Task: estimate the r2SCAN with HSE06 band edges result for a native O interstitial (O_i) in lithium tungsten oxide Li4WO5 in P-1 (growth conditions giving the lowest defect formation energy) (remark: further charges may be stable).
Answer: formation energy with Fermi level in mid gap 3.17 eV

Task: estimate the r2SCAN+rVV10 with HSE06 band edges result for ScPtSb(110) (F-43m) contacted by tantalum nitride (100) (Fm-3m), coincidence cell 2 (remark: this method failed a lab check: a barrier's change between two metals on one substrate).
Answer: electron barrier 1.05 eV and hole barrier -0.275 eV

Task: estimate the r2SCAN+U result for LaCrTeO6 in P-31c.
Answer: bulk modulus 147 GPa

Task: estimate the r2SCAN result for the (010) face of Ti-W compound TiW3 in Immm.
Answer: surface energy 3.1 J/m²

Q: What does r2SCAN give for the (103) face of titanium disilicide (TiSi2) in I4/mmm?
A: The surface energy is 1.4 J/m².

Task: estimate the r2SCAN result for chalcopyrite ZnSnP2 in I-42d.
Answer: lattice constant a 5.650 Å, lattice constant c 11.33 Å, density 4.519 g/cm³, mean distance to the nearest neighbour 2.415 Å and mean distance from P to its 4 nearest neighbours 2.451 Å
In experiments on ZnSnP2 (I-42d), a = 5.651, c = 11.302 Å (chalcopyrite, ordered, X-ray diffraction) and the density is 4.52 g/cm³ (chalcopyrite, 298 K, X-ray).

Q: What does r2SCAN give for the (111) face of lithium molybdenum boride LiMo3B8 in C2/m?
A: The surface energy is 1.9 J/m².

Task: estimate the r2SCAN + SOC result for BiPdSbO6 in P312 (remark: The undoped crystal's own electrons and holes change the coefficient by 10 μV/K or more up to 10¹⁹ per cm³ at 900 K, and the second set's often at heavier doping and lower temperature too. Those values hang on the gap, and on giving electrons and holes the same relaxation time. r2SCAN usually makes a gap too narrow. HSE06 gives these bands a gap of 1.62 eV).
Answer: undoped conductivity over relaxation time (a, 600 K) 0.00079 ×10¹⁸ per Ω m s, undoped conductivity over relaxation time (a, 900 K) 0.029 ×10¹⁸ per Ω m s, undoped conductivity over relaxation time (c, 600 K) 0.00093 ×10¹⁸ per Ω m s and undoped conductivity over relaxation time (c, 900 K) 0.033 ×10¹⁸ per Ω m s

Task: estimate the r2SCAN result for the Mn-Co-Al compound MnCo2Al4 in R-3m.
Answer: density 5.05 g/cm³, energy above competing phases 22 meV/atom, cohesive energy 4.27 eV/atom and states at Fermi level 0.33 per eV per atom

Q: What does r2SCAN give for delta′-LiAl3 in Pm-3m?
A: The volume is 16 Å³ per atom.

Task: estimate the r2SCAN+rVV10 result for amorphous Si68Al26B6 oxynitride with 18% N (remark: a learned potential made the glass).
Answer: harmonic heat capacity (100 K) 0.240 J/(g K), harmonic heat capacity (150 K) 0.398 J/(g K), harmonic heat capacity (200 K) 0.534 J/(g K), harmonic heat capacity (250 K) 0.650 J/(g K), harmonic heat capacity (300 K) 0.747 J/(g K) and harmonic heat capacity (400 K) 0.893 J/(g K)

Q: What does PET-OMat-S (machine-learned potential) give for the V-Co compound V5Co in Cmmm ((001) in-plane biaxial strain of +0.75%)?
A: The volume is 13 Å³ per atom.